Crystal; Space group; Case; Theory; Remark; Result
BaTmFe4O7; P21, no. 4; -; r2SCAN+U; -; "elastic constant (C44) 46.5 GPa; elastic constant (C55) 33.2 GPa; elastic constant (C66) 48.4 GPa; elastic constant (C15) -6.7 GPa; elastic constant (C25) -1.5 GPa; elastic constant (C35) 2.6 GPa"
In2Ga6N7Sb; Pm, no. 6; neutral interstitial lithium (Li_{i}), 32-atom cell, from the pure elements; PET-MAD-S 1.6 (machine-learned potential); -; formation energy -0.26 eV
A15 V3Ir; -; neutral vanadium vacancy defect (Va_{V}), V-rich; r2SCAN; -; "unrelaxed formation energy 3.50 eV; change of net moment 0.0 μB"
FeCrTeO6; P42nm, no. 102; -; r2SCAN+U; -; "electron mass (in the ab plane) 2.0 m_e; electron mass (along c) 6.9 m_e"
BaPd2Si; R-3m, no. 166; -; SevenNet-l3i5 (machine-learned potential); -; bulk modulus 77 GPa
ScHfRh2; P4/mmm; -; r2SCAN; -; bulk modulus 161 GPa
In2GaTe4; I-42m, no. 121; -; r2SCAN+rVV10; -; "absorption of a small sphere in water (400 to 700 nm) 6.7 μm²/μm³; absorption of a small sphere in water (700 to 1350 nm) 5.8 μm²/μm³"
Na2AuSb; Cmcm; Ba on Au's site, in the growth that favours it most; r2SCAN+rVV10 with HSE06 band edges; further charges may be stable; formation energy with Fermi level in mid gap 2.11 eV